PET-OMAD-S (machine-learned potential) run on SiO2 (I-4), -0.75% biaxial strain in the (110) plane finished: strain energy = 0.338 meV/atom, avg. in-plane stress (+ = tension) = -0.429 GPa
AM05 run on hexagonal LiO (P63/mmc), -3% biaxial strain in the (11-20) plane finished: strain energy = 8.520 meV/atom, avg. in-plane stress (+ = tension) = -5.720 GPa
PET-OMat-S (machine-learned potential) run on Zn2BeS2Se (P3m1), +1.5% biaxial strain in the (0001) plane finished: strain energy = 3.804 meV/atom, avg. in-plane stress (+ = tension) = 2.035 GPa
RPBE run on BaCdSb2 (I4/mmm), -4.5% biaxial strain in the (001) plane finished: strain energy = 37.55 meV/atom, avg. in-plane stress (+ = tension) = -4.245 GPa
PET-OMAD-S (machine-learned potential) run on In2Sc2YN5 (R3m), +1.5% uniaxial strain along [11-20], other dimensions held finished: strain energy = 2.853 meV/atom, uniaxial tensile stress (negative in compression) = 4.925 GPa
GGA-PBEsol run on Al2InP2As (I-4m2), +3% biaxial strain in the (001) plane finished: strain energy = 12.77 meV/atom, avg. in-plane stress (+ = tension) = 2.914 GPa
CHGNet 0.3.0 (machine-learned potential) run on HfSnSe4, sheet, +1% biaxial strain in its plane finished: strain energy = 0.622 meV/atom, mean normal membrane stress (tension positive) = 0.237 N/m
PET-OMAD-S (machine-learned potential) run on AlGa3N4 (Pm), -2.25% biaxial strain in the (001) plane, other dimensions held finished: strain energy = 16.46 meV/atom, avg. in-plane stress (+ = tension) = -10.99 GPa
LDA run on SiGe (P-6m2), +3.6% biaxial strain in the (0001) plane finished: strain energy = 33.19 meV/atom, avg. in-plane stress (+ = tension) = 6.679 GPa
PET-OMAD-S (machine-learned potential) run on Sr4Bi3 (I-43d), +1.2% shear strain between [110] and [001] finished: strain energy = 0.179 meV/atom, stress in shear = 0.134 GPa
PET-OMAD-S (machine-learned potential) run on O3-type CoNaO2, +0.5% biaxial strain in the (0001) plane finished: strain energy = 0.490 meV/atom, avg. in-plane stress (+ = tension) = 1.740 GPa
EAM (force field) run on Pd5Pt3 (Cmm2), +1% biaxial strain in the (001) plane finished: strain energy = 2.912 meV/atom, avg. in-plane stress (+ = tension) = 3.146 GPa
PET-OMAD-S+D3(BJ) (machine-learned potential) run on MgSiO3 (Pbcn), +1.2% biaxial strain in the (001) plane finished: strain energy = 2.279 meV/atom, avg. in-plane stress (+ = tension) = 2.808 GPa
MEAM (force field) run on 2H-AlN, -0.75% biaxial strain in the (0001) plane finished: strain energy = 1.326 meV/atom, avg. in-plane stress (+ = tension) = -2.760 GPa
PET-OMAD-S (machine-learned potential) run on ScCu2GaO4 (P312), +3% biaxial strain in the (0001) plane, other dimensions held finished: strain energy = 18.16 meV/atom, avg. in-plane stress (+ = tension) = 7.736 GPa
PET-OMat-S+D3(BJ) (machine-learned potential) run on stibnite-type Bi2S3, -1.2% biaxial strain in the (001) plane finished: strain energy = 1.998 meV/atom, avg. in-plane stress (+ = tension) = -1.109 GPa
Stillinger-Weber (force field) run on Cd2SeS (Pmn2_1), +0.5% biaxial strain in the (001) plane finished: strain energy = 0.427 meV/atom, avg. in-plane stress (+ = tension) = 0.519 GPa
SevenNet-l3i5 (machine-learned potential) run on ZnTe (F-43m), +1.6% biaxial strain in the (001) plane, other dimensions held finished: strain energy = 4.404 meV/atom, avg. in-plane stress (+ = tension) = 1.445 GPa
SevenNet-l3i5+D3(BJ) (machine-learned potential) run on HfSiC2 (P3m1), +1.6% biaxial strain in the (0001) plane, other dimensions held finished: strain energy = 7.161 meV/atom, avg. in-plane stress (+ = tension) = 5.212 GPa
SevenNet-0 (machine-learned potential) run on Ba4ScSbTa2O12 (P4/mmm), -2% uniaxial strain along [110] finished: strain energy = 4.164 meV/atom, uniaxial tensile stress (negative in compression) = -4.540 GPa
GGA-PBE run on TiSiC2 (P3m1), -1% uniaxial strain along [1-100] finished: strain energy = 0.960 meV/atom, uniaxial tensile stress (negative in compression) = -2.577 GPa
CHGNet 0.3.0 (machine-learned potential) run on β-La, -2% biaxial strain in the (001) plane finished: strain energy = -0.350 meV/atom, avg. in-plane stress (+ = tension) = 0.023 GPa
SevenNet-l3i5 (machine-learned potential) run on fcc Pt, +3% biaxial strain in the (001) plane finished: strain energy = 13.12 meV/atom, avg. in-plane stress (+ = tension) = 4.067 GPa
MACE-MPA-0 (machine-learned potential) run on bcc K, +2% uniaxial strain along [110], other dimensions held finished: strain energy = 0.581 meV/atom, uniaxial tensile stress (negative in compression) = 0.123 GPa